{"compound": "AlAs5B4", "space_group": "R3m", "method": "PET-MAD-S 1.6 (machine-learned potential)", "volume of the conventional unit cell (hexagonal axes) [Å³]": 460.2, "number of formula units Z": 3}
{"compound": "ScMgCuP2", "space_group": "P3m1", "method": "r²SCAN", "volume of the conventional unit cell [Å³]": 87.95, "number of atoms in the cell": 5, "volume per atom [Å³]": 17.59}